Computed values

| Crystal | Space group | Theory | Result |
|---|---|---|---|
| Mg2Cd3SeTe4 | Cm | PBE | cell volume V (20 atoms) 674.8 Å³; volume per atom 33.74 Å³ |
| MgCdS2 | P-4m2 | MACE-MPA-0 (machine-learned potential) | cell volume V 197.6 Å³; number of atoms in the cell 8 |
| TaTiW2Co8 | P3m1 | r2SCAN | cell volume V 142.7 Å³; number of formula units Z 1 |
| Lu$_{15}$UW$_7$SbO$_{48}$ | P1 | r2SCANh | cell volume V (72 atoms) 868.3 Å³ |
| Al$_2$Ge$_2$O$_7$ | P$\bar{1}$ | r2SCAN | cell volume V (Z = 2) 199.3 Å³ |
| PdZnIn4 | P4/mmm | vdW-DF3-opt2 | cell volume V (Z = 1) 135.8 Å³ |
| Co$_7$Ni$_2$Al | P4/mmm | r2SCAN | cell volume V 111.2 Å³; number of formula units Z 1 |
| MgMo9Zn7Al18Ge | P1 | r2SCAN | cell volume V 530.6 Å³; number of formula units Z 1 |
| rock-salt TaC | - | RPBE | cell volume V (8 atoms) 90.95 Å³ |
| Ni$_3$Pd$_7$ | C2/m | r2SCAN | cell volume V (Z = 2) 278.2 Å³ |
| La2AuIn3 | Pmm2 | r2SCAN+rVV10 | cell volume V 160.9 Å³; number of atoms in the cell 6 |
| Li$_2$TiIr$_2$ZnGa$_2$ | P$\bar{4}$m2 | r2SCAN | cell volume V (Z = 1) 110.2 Å³; volume per atom 13.78 Å³ |